{"formula": "Lu3ZrN4", "sg": "Pm-3m", "xc": "r2SCAN", "unit cell volume (Z = 1) [Å³]": 102.7}
{"formula": "PbPo", "sg": "Fm-3m", "xc": "HSE06", "unit cell volume (Z = 4) [Å³]": 293.3}
{"formula": "NaAg3O2", "sg": "Ibam", "xc": "PBE", "unit cell volume [Å³]": 397.9, "number of atoms in the cell": 24}
{"formula": "Tb6CrSbTe", "sg": "P-6", "xc": "r2SCAN", "unit cell volume [Å³]": 254.8, "number of formula units Z": 1}
{"formula": "Mo3ReS6Se2", "sg": "P-6m2", "xc": "PBE+D3(BJ)", "unit cell volume (Z = 1) [Å³]": 214.4}
{"formula": "SrNbF6", "sg": "Fm-3m", "xc": "MS2", "unit cell volume [Å³]": 682.8, "number of formula units Z": 4, "volume per atom [Å³]": 21.34}
{"formula": "RuCuAl2", "sg": "P4mm", "xc": "PBEsol", "unit cell volume [Å³]": 157.3, "number of formula units Z": 3}
{"formula": "WRh7", "sg": "Fm-3m", "xc": "PET-OMat-S (machine-learned potential)", "unit cell volume (32 atoms) [Å³]": 455.2}
{"formula": "Cd2SeS", "sg": "Pmn21", "xc": "r2SCAN", "unit cell volume [Å³]": 217.4, "number of formula units Z": 2, "volume per atom [Å³]": 27.18}
{"formula": "Hg2ZnSe2Te", "sg": "I-4m2", "xc": "HSE06", "unit cell volume (12 atoms) [Å³]": 348.1}
{"formula": "SrZn2Y", "sg": "Fm-3m", "xc": "WC", "unit cell volume (16 atoms) [Å³]": 388.7}
{"formula": "Ce6Pd16Al7", "sg": "Fm-3m", "xc": "r2SCAN", "unit cell volume [Å³]": 2088, "number of formula units Z": 4, "volume per atom [Å³]": 18.00}
{"formula": "Cd5S2SeTe2", "sg": "R3m", "xc": "PBEsol", "unit cell volume (hexagonal axes) [Å³]": 869.1, "number of formula units Z": 3}
{"formula": "CrSbTe4", "sg": "C2/m", "xc": "r2SCAN+rVV10", "unit cell volume (12 atoms) [Å³]": 346.4}
{"formula": "MgYAuAg", "sg": "F-43m", "xc": "r2SCAN", "unit cell volume [Å³]": 331.3, "number of formula units Z": 4}
{"formula": "LiBeP", "sg": "P63/mmc", "xc": "optPBE-vdW", "unit cell volume [Å³]": 85.10, "number of atoms in the cell": 6, "volume per atom [Å³]": 14.18}
{"formula": "ordered Zn0.5Hg0.5S0.25Te0.75", "sg": "Cm", "xc": "SOGGA11", "unit cell volume [Å³]": 510.8, "number of atoms in the cell": 16}
{"formula": "CrMnIr4Ga2", "sg": "P4/mmm", "xc": "r2SCAN", "unit cell volume (Z = 1) [Å³]": 110.6}
{"formula": "Pb2SnS2Te", "sg": "P-3m1", "xc": "HSE06", "unit cell volume [Å³]": 169.8, "number of atoms in the cell": 6, "volume per atom [Å³]": 28.29}
{"formula": "Sr4Bi2O", "sg": "I4/mmm", "xc": "r2SCAN+rVV10", "unit cell volume [Å³]": 436.2, "number of formula units Z": 2, "volume per atom [Å³]": 31.16}
{"formula": "ordered La2Se2.5S0.5", "sg": "Immm", "xc": "r2SCAN+rVV10", "unit cell volume [Å³]": 622.8, "number of atoms in the cell": 20}
{"formula": "Hf3SSe5", "sg": "P3m1", "xc": "r2SCAN+rVV10", "unit cell volume (Z = 1) [Å³]": 222.3}
{"formula": "Y2FeAlO6", "sg": "P21/c", "xc": "r2SCAN+U", "unit cell volume [Å³]": 215.6, "number of formula units Z": 2, "volume per atom [Å³]": 10.78}
{"formula": "Ho5Pt4", "sg": "Pnma", "xc": "r2SCAN", "unit cell volume [Å³]": 805.7, "number of formula units Z": 4}